{"formula": "monoclinic FO4PW", "sg": "C2/c", "case": "at 600 kelvin", "xc": "r²SCAN+U", "frequency at 50% cumulative lattice thermal conductivity for 100 nm grains [cm^-1]": 67, "frequency at 90% cumulative lattice thermal conductivity for 100 nm grains [cm^-1]": 321}
{"formula": "orthorhombic Ca2O4Sn", "sg": "Imma", "case": "at 600 kelvin", "xc": "r2SCAN meta-GGA", "frequency at 50% cumulative lattice thermal conductivity for 100 nm grains [cm^-1]": 82, "frequency at 90% cumulative lattice thermal conductivity for 100 nm grains [cm^-1]": 249}
{"formula": "trigonal BaCoO6Os", "sg": "P312", "case": "at 300 kelvin", "xc": "r²SCAN+U", "frequency at 50% cumulative lattice thermal conductivity for 100 nm grains [cm^-1]": 64, "frequency at 90% cumulative lattice thermal conductivity for 100 nm grains [cm^-1]": 203}
{"formula": "orthorhombic CuGaO4Pt", "sg": "Imma", "case": "at 300 kelvin", "xc": "r2SCAN meta-GGA", "frequency at 50% cumulative lattice thermal conductivity for 100 nm grains [cm^-1]": 70, "frequency at 90% cumulative lattice thermal conductivity for 100 nm grains [cm^-1]": 304}